| Compound | Symmetry | Method | Result |
|---|---|---|---|
| HgZnSn2P4 | No. 121 | hybrid DFT (HSE06) | unit-cell volume 382.9 Å³; number of atoms in the cell 16 |
| barium hexafluorosilicate | No. 166 | TM | unit-cell volume (hexagonal axes, 24 atoms) 307.6 Å³ |
| SrMn3Cr4O12 | No. 204 | PBE+U | unit-cell volume (40 atoms) 422.4 Å³; volume per atom 10.56 Å³ |
| InAl3As4 | No. 156 | DFT (r2SCAN) | unit-cell volume 193.6 Å³; number of formula units Z 1 |
| AlZrMoS5 | No. 8 | r²SCAN+rVV10 | unit-cell volume 1276 Å³; number of formula units Z 8; volume per atom 19.94 Å³ |
| TiICl2 | P1 | r²SCAN+U | unit-cell volume 508.0 Å³; number of atoms in the cell 16 |
| titanite-type CaAlTaO5 | - | hybrid DFT (HSE06) | unit-cell volume 405.1 Å³; number of formula units Z 4; volume per atom 12.66 Å³ |
| Cu2Ta4O11 | R-3c | r²SCAN+U | unit-cell volume (hexagonal axes) 1227 Å³; number of atoms in the cell 102 |
| TaNbCo6 | No. 187 | DFT (r2SCAN) | unit-cell volume 93.84 Å³; number of formula units Z 1 |
| Ta4NbC5 | No. 166 | PET-MAD-S 1.6 (machine-learned potential) | unit-cell volume (hexagonal axes) 334.3 Å³; number of formula units Z 3 |
| Au8CuGe2 | C2/m | DFT-PBEsol | unit-cell volume 374.1 Å³; number of atoms in the cell 22; volume per atom 17.00 Å³ |
| M-fergusonite lutetium niobate | - | DFT-PBEsol | unit-cell volume (Z = 4) 281.4 Å³; volume per atom 11.72 Å³ |
| ScSbO4 | No. 109 | hybrid DFT (HSE06) | unit-cell volume (24 atoms) 282.7 Å³ |
| Sr2Ti2SnO8 | No. 12 | hybrid DFT (HSE06) | unit-cell volume (Z = 2) 360.5 Å³; volume per atom 13.87 Å³ |
| delafossite CuInO2 | R-3m | DFT-PBEsol | unit-cell volume (hexagonal axes) 164.2 Å³; number of formula units Z 3 |
| Co2Sn3Pb | No. 42 | DFT-PBEsol | unit-cell volume (Z = 4) 440.3 Å³ |
| Si2C3 | No. 119 | MACE-MPA-0 (machine-learned potential) | unit-cell volume 192.3 Å³; number of atoms in the cell 20 |
| HfZrSn2O8 | Pm | DFT-PBEsol | unit-cell volume 139.4 Å³; number of formula units Z 1 |
| La5Ir4Sn10 | P4/mbm | DFT (r2SCAN) | unit-cell volume 951.1 Å³; number of atoms in the cell 38; volume per atom 25.03 Å³ |
| osmium trioxide | No. 191 | DFT (r2SCAN) | unit-cell volume (Z = 1) 41.37 Å³ |
| YPdGa | Pnma | DFT (LDA) | unit-cell volume 221.6 Å³; number of formula units Z 4; volume per atom 18.47 Å³ |
| Mg6SeSTe4 | C2/m | PET-OMAD-S (machine-learned potential) | unit-cell volume (Z = 2) 559.6 Å³ |
| InBBi2 | No. 160 | PET-MAD-S 1.6 (machine-learned potential) | unit-cell volume (hexagonal axes) 331.3 Å³; number of formula units Z 3 |
| CsCl-type LaZn | Pm-3m | DFT (r2SCAN) | unit-cell volume 52.87 Å³; number of formula units Z 1 |
| Pd2SeS | No. 81 | r²SCAN+rVV10 | unit-cell volume 295.2 Å³; number of formula units Z 4; volume per atom 18.45 Å³ |
| lutetium oxysulfide | No. 164 | MACE-MPA-0 (machine-learned potential) | unit-cell volume (5 atoms) 76.50 Å³ |
| ZrNi3Ge2 | P63/mmc | DFT (r2SCAN) | unit-cell volume 165.2 Å³; number of formula units Z 2; volume per atom 13.77 Å³ |
| Dy4Ni4Ge5As2 | No. 139 | DFT-PBE | unit-cell volume 1043 Å³; number of formula units Z 4 |
| Zn14InGa3O20 | No. 10 | DFT (r2SCAN) | unit-cell volume (38 atoms) 440.0 Å³ |
| CuCoInO4 | No. 38 | r²SCAN+U | unit-cell volume 322.6 Å³; number of formula units Z 4 |
| C9H13NO4 | P21 | r²SCAN+rVV10 | unit-cell volume 483.8 Å³; number of atoms in the cell 54 |
| Pt4Zn3Al | No. 123 | DFT (r2SCAN) | unit-cell volume 113.7 Å³; number of atoms in the cell 8 |